Simulation summary

The (010) facet of orthorhombic BaGe2 was studied in r²SCAN, where its surface energy σ equals 0.5 J/m2.
Within r2SCAN with HSE06 band edges, the H interstitial in AlLi3N2 (#206) (remark: further charges may be stable) is found to have a charge-state transition level (+/-) referenced to the VBM of 2.85 eV and a charge-state transition level (+/-) under the CBM of 1.30 eV.
P4/mbm V3B2(100) on R3m InGaZnO4(11-20) was studied in r2SCAN+rVV10 with HSE06 band edges (remark: this method failed a lab check: a barrier's change between two metals on one substrate), where its electron injection barrier equals -0.0316 eV and its hole injection barrier equals 3.02 eV.
Within r2SCAN+rVV10, CaSrBa2Se4 (#10) is found to have a calculated VBM–CBM gap of 2.3 eV.
the Zn0.3125Mg0.6875S0.8125Se0.1875/MgS0.9375Se0.0625 heterojunction, (001) orientation, at the in-plane lattice constant of Zn0.9375Cd0.0625Se was studied in HSE06 + spin-orbit coupling, where its conduction-band offset (MgS0.9375Se0.0625 minus Zn0.3125Mg0.6875S0.8125Se0.1875) equals 0.226 eV, its valence-band offset (Zn0.3125Mg0.6875S0.8125Se0.1875 minus MgS0.9375Se0.0625) equals 0.461 eV, its calculated band gap E_g of Zn0.3125Mg0.6875S0.8125Se0.1875 equals 3.652 eV and its calculated band gap E_g of MgS0.9375Se0.0625 equals 4.339 eV.
Within r²SCAN, Pt3IrLa2Sb4 (#115) is found to have an absorptive part of the interband relative permittivity at 0.5 eV of 65, an absorptive part of the interband relative permittivity at 0.75 eV of 47, an absorptive part of the interband relative permittivity at 1 eV of 24, an absorptive part of the interband relative permittivity at 1.25 eV of 18, an absorptive part of the interband relative permittivity at 1.5 eV of 18 and an absorptive part of the interband relative permittivity at 2 eV of 15.
Al3Zr5 (#140) (-2.25% axial strain along [001] at fixed cross-section) was studied in GGA-PBEsol (remark: doubtful: the average over energy may be far from the value at the Fermi level itself, and can even change the other way), where its D(E) averaged from about 0.4 eV below to about 0.4 eV above E_F equals 1.087 states/eV per atom.
CuBaTe2 (#119) was studied in r2SCAN+rVV10, where its volume per atom equals 30 A^3/atom.
Within r²SCAN, AgZn2F5 (Cmcm) is found to have a gravimetric heat capacity at constant volume (298 K) of 0.530 J/(g K).
Within r2SCAN+rVV10, rhombohedral LiCoO2(0001) with a cubic RuSi(100) overlayer is found to have a W_sep of 0.904 J/m2, a closest atomic contact across the interface of 2.44 Å and an interface dipole potential of 2.37 eV.
tetradymite (Bi14Te13S8) was studied in r2SCAN+rVV10 shifted to the HSE06 gap, where its zero-frequency electronic refractive index equals 4.28, its ε_inf equals 18.3, its n at 589 nm equals 6.06, its long-wavelength birefringence equals 0.262, its Δn at 589 nm equals 0.720 and its direct absorption onset at α = 1 μm⁻¹ equals 1.21 eV.
Negative charge carriers (e⁻) in LiGaN4H8 (#4) was studied in r2SCAN + spin-orbit coupling, where its thermopower S with 1e+18 carriers/cm³ at 300 K equals -394 μV K⁻¹, its thermopower S with 1e+19 carriers/cm³ at 300 K equals -204 μV K⁻¹ and its thermopower S with 1e+20 carriers/cm³ at 300 K equals -64 μV K⁻¹.
body-centered tetragonal In(101)/cubic CuI(110) was studied in r2SCAN+rVV10 with HSE06 band edges (remark: this method failed a lab check: a barrier's change between two metals on one substrate), where its electron injection barrier equals 2.02 eV and its hole injection barrier equals 0.537 eV.
TiMgO3 (#62) (with the lattice vectors of MgSiO3) was studied in MACE-MPA-0 (machine-learned potential), where its softest optical mode frequency at q = 0 (negative if unstable) equals -134.3 1/cm.
The (111) facet of ZnPtC4N4 (#132) (terminated by a half layer of Pt, with ZnCN beneath) was studied in r²SCAN, where its change in distance of the outermost Pt atoms from the slab midplane on relaxation equals -1.77 Å.
ZnIr4La2Sb3 (#115) was studied in r²SCAN, where its Fermi-level DOS projected onto La 5d orbitals (per eV per La atom) equals 0.58, its Fermi-level DOS projected onto La 4f orbitals (per eV per La atom) equals 0.083, its Fermi-level DOS projected onto Ir 5d orbitals (per eV per Ir atom) equals 0.37, its Fermi-level DOS projected onto Zn 3d orbitals (per eV per Zn atom) equals 0.012, its Fermi-level DOS projected onto Sb 5s orbitals (per eV per Sb atom) equals 0.019 and its Fermi-level DOS projected onto Sb 5p orbitals (per eV per Sb atom) equals 0.21.
Within HSE, the P vacancy in AgGeSiP3 (#8) (site 2a: 0.5 0 0.29) is found to have a charge-state transition level (0/-) referenced to the VBM of 0.04 eV and a charge-state transition level (0/-) under the CBM of 0.27 eV.
Within r2SCAN with HSE06 band edges, Zn vacancy in ZnBe2Se3 (Cc) is found to have a charge-state transition level (-/2-) referenced to the VBM of 1.40 eV and a charge-state transition level (-/2-) under the CBM of 2.14 eV.
Within HSE, the (100) facet of HfMgN2 (#141) (HfMgN2-terminated, with HfMgN2 beneath, from the bulk band edges) is found to have a surface electron affinity of 2.8 eV.
Sn3GeTe4 (R3m) was studied in Boltzmann equation in r2SCAN+rVV10, where its wave-like tunneling fraction of the lattice thermal conductivity at 300 K from the Boltzmann transport equation with r2SCAN equals 7.46 %, its max-to-min anisotropy ratio of the phonon thermal conductivity at 300 K from r²SCAN BTE calculations equals 1.05, its minimum over directions of the lattice thermal conductivity κ_l at 300 K from r2SCAN Boltzmann transport equals 1.96 W m-1 K-1, its mean phonon Γ/ω at 300 K (r2SCAN BTE) equals 3.06 % and its direction-averaged lattice thermal conductivity κ_L at 300 K from dispersion-corrected r2SCAN equals 2.02 W m-1 K-1.
SrMgCo(PO4)2 (P-1) was studied in r2SCAN+U shifted to the HSE06 gap, where its real part of the refractive index at 589 nm with the electric field 33° off the b axis equals 1.67, its RI at 589 nm (34° from the c axis) equals 1.69 and its 589 nm refractive index along an indicatrix axis inclined at 54° to a equals 1.70.
Zr2Hf2MgN5 (#8) was studied in r²SCAN, where its D(E) averaged from about 0.4 eV below to about 0.4 eV above E_F equals 0.206 states/eV per atom and its mixing energy relative to MgHf4N5 and MgZr4N5 in the I4/m structure equals -1.693 meV/atom.
Within r2SCAN+rVV10, Fm-3m Au(100) on Im-3 IrP3(100) (remark: this method failed a lab check: work of separation) is found to have a W_sep of 1.77 J/m2.
Within r²SCAN, Ir2Ba3O9 (#167) is found to have an E_form of -1.9 eV atom⁻¹.
Si on Ge's site in GeSiO4 (P3121) (in the growth that favours it most) was studied in r2SCAN with HSE06 band edges (remark: Its formation energy is below zero at every Fermi level, so either the crystal takes up this defect in bulk, or a competing phase that would limit it isn't listed), where its formation energy at the VBM for charge state 0 equals -0.37 eV.
Electrons in Na2SrP4O12 (P4/nbm) was studied in HSE06 + spin-orbit coupling, where its thermopower S with 1e+18 carriers/cm³ at 900 K equals -550 μV K⁻¹, its thermopower S with 1e+19 carriers/cm³ at 900 K equals -353 μV K⁻¹ and its thermopower S with 1e+20 carriers/cm³ at 900 K equals -170 μV K⁻¹.
Ga2YLaO6 (#26) was studied in HSE, where its calculated VBM–CBM gap equals 5.4 eV.
witherite (BaCO3) (Pnma) was studied in r²SCAN, where its one-dimensional rms displacement of Ba atoms at 0 K equals 0.038 Å, its one-dimensional rms displacement of C atoms at 0 K equals 0.055 Å and its one-dimensional rms displacement of O atoms at 0 K equals 0.067 Å.
Within r²SCAN, the (10-1) facet of LiBrO4·H2O (#15) (O-terminated, with BrO2H beneath) is found to have a height of occupied surface states above the valence-band maximum (VBM) of 0.44 eV and a half the trace of the surface stress tensor (tensile positive) of 0.2 N/m.
Pd3Ca5 (#140) was studied in r²SCAN, where its intensity reflection coefficient at 450 nm equals 48 %, its intensity reflection coefficient at 550 nm equals 52 %, its intensity reflection coefficient at 633 nm equals 63 % and its intensity reflection coefficient at 650 nm equals 63 %.
Within r²SCAN, CaSiTeO6 (#149) is found to have a one-dimensional rms displacement of Ca atoms at 0 K of 0.047 Å, a one-dimensional rms displacement of Si atoms at 0 K of 0.041 Å, a one-dimensional rms displacement of Te atoms at 0 K of 0.028 Å and a one-dimensional rms displacement of O atoms at 0 K of 0.052 Å.
I-42d AgGaSe2(110) on Pnma SrSnO3(001) was studied in r2SCAN+rVV10 with HSE06 band edges, where its valence-band offset (AgGaSe2 minus SrSnO3) equals 2.34 eV and its conduction-band offset (AgGaSe2 minus SrSnO3) equals 0.15 eV.